At the r2SCAN meta-GGA level, KCu₄Sb₂ (R3̄m, #166) shows a plasma frequency of 4.24 eV, a rms Fermi velocity of 7.69 ×10⁵ m/s, a resistivity times mean free path of 22.8 ×10⁻¹⁶ Ω m², a lowest plasma frequency of 0.33 eV, a highest plasma frequency of 5.19 eV and a resistivity times mean free path along best axis of 15.3 ×10⁻¹⁶ Ω m².

According to r2SCAN+U, Sr₂NiPtO₆ (P2₁/c, #14) has a magnetisation of 0.38 T and a spin polarisation at Fermi level of -100 %.

According to r2SCAN+D3(BJ), Bi₂O₂Te (I4/mmm, #139) ([001] axis strained uniaxially by +2%) has a density of states within about 0.2 eV of the Fermi level of 0.039 states/eV per atom, an energy relative to the unstrained cell of 2.206 meV/atom and a uniaxial stress, positive in tension of 1.762 GPa.

According to DFT (PBEsol), In₂Ga₂PAs₃ (P3m1, #156) (at a pressure of 6 GPa) has a lowest optical phonon at the zone centre (negative if imaginary) of 31.34 cm⁻¹.

According to r2SCAN meta-GGA, La₆Ru₂Zn (C2/m, #12) has an absorption of a small sphere in water (400 to 700 nm) of 15 μm²/μm³ and an absorption of a small sphere in water (700 to 1350 nm) of 4.9 μm²/μm³.

According to r2SCAN+rVV10, LuBiTe₃ (R3m, #160) has an electron mass (in the ab plane) of 0.59 m_e and an electron mass (along c) of 0.94 m_e.

According to DFT (PBEsol), FeMn₃Ni₃ (R3m, #160) ([0001] axis strained uniaxially by +0.8%) has a density of states within about 0.2 eV of the Fermi level of 1.526 states/eV per atom, an energy relative to the unstrained cell of 0.973 meV/atom and a uniaxial stress, positive in tension of 3.639 GPa.

At the r2SCAN+SOC level, SrTeO4 (P2/c) shows a valence spin splitting of 0.00 meV, a valence spin splitting coefficient α of 0.00 eV Å, a conduction spin splitting of 0.00 meV and a conduction spin splitting coefficient α of 0.00 eV Å.

According to r2SCAN+U, NiRhBO₅ (P1̄, #2) has a plasma frequency of 1.28 eV, a rms Fermi velocity of 1.54 ×10⁵ m/s, a resistivity times mean free path of 50.1 ×10⁻¹⁶ Ω m², a lowest plasma frequency of 0.78 eV, a highest plasma frequency of 1.65 eV and a resistivity times mean free path along best axis of 32.0 ×10⁻¹⁶ Ω m².

At the r2SCAN+U level, MgFeGaO₄ (Imma, #74) shows a Neel temperature of 32 K, a mean field temperature of 54 K, a Curie Weiss temperature of -22 K, a magnon bandwidth of 11 meV, a fastest magnon speed of 2.5 km/s and a slowest magnon speed of 1.0 km/s.

According to HSE06 hybrid DFT, BaSr₂Sc₂O₆ (I4/mmm, #139) has a theoretical band gap of 3.36 eV.

At the r2SCAN meta-GGA level, MgW₄Ir₅ (P4/mmm, #123) shows a density of states within about 0.2 eV of the Fermi level of 0.430 states/eV per atom.

According to r2SCAN meta-GGA, Sr5N2Se2 (C2/m) (-1.5% biaxial strain in the (001) plane) has a volume of 26.1 Å³/atom.

At the r2SCAN+rVV10 level, NaSmCl₄ (P1̄, #2) shows a distance to the next valence band of 0.00 eV.

At the r2SCAN+rVV10 with HSE06 band edges level, Er on Ag's site in Ag2InGaSe4 (I-4) (site 2a at 0 0 0, in the growth that favours it most) (remark: further charges may be stable) shows a formation energy with Fermi level at valence band top (charge +2) of 0.31 eV, a formation energy with Fermi level at valence band top (charge +1) of 1.45 eV and a formation energy with Fermi level at valence band top (charge 0) of 2.62 eV.

According to HSE06 hybrid DFT, Mg₂Pt₃Zn₃ (Amm2, #38) (remark: doubtful: it includes the strain energy of another functional's geometry) has a formation energy of -0.74 eV/atom.

At the r2SCAN+rVV10 level, CoNbSe4 (Pmn21) shows a mean Bader basin volume (Co) of 10.2 Å³, a mean Bader basin volume (Nb) of 12.9 Å³ and a mean Bader basin volume (Se) of 25.3 Å³.

At the r2SCAN meta-GGA level, Ti₂₀Se₁₉ (P1, #1) shows a mean Bader charge (Ti) of 1.25 e and a mean Bader charge (Se) of -1.31 e.

At the r2SCAN meta-GGA level, Cs₂KGdF₆ (I4/m, #87) shows an energy above hull of 0.0 meV/atom, a cohesive energy of 4.70 eV/atom and a density of 4.46 g/cm³.

At the r2SCAN meta-GGA level, Ca₂Cu₂Zn (Immm, #71) shows a states at the Fermi level of 0.57 per eV per atom.

According to r2SCAN shifted to the HSE06 gap, stannite Cu₂CoSnSe₄ has a refractive index at 589 nm (across c) of 3.05 and a refractive index at 589 nm (along c) of 3.31.

According to r2SCAN+rVV10, K₃MnU₂Se₆ (C2/m, #12) has a net magnetic moment of 0.00 μB/atom.

At the GFN1-xTB (tight binding) level, GaN (under biaxial strain of +3% in the (112̄0) plane) shows an energy relative to the unstrained cell of 13.84 meV/atom and a mean in-plane stress, positive in tension of 5.455 GPa.

At the DFT-LDA level, ε-Fe (+1.5% biaxial (112̄0) strain at constant perpendicular cell length) shows a density of states within about 0.2 eV of the Fermi level of 1.189 states/eV per atom, a mean Fermi velocity of 3.806 10⁵ m/s, an energy relative to the unstrained cell of 11.04 meV/atom and a mean in-plane stress, positive in tension of 11.94 GPa.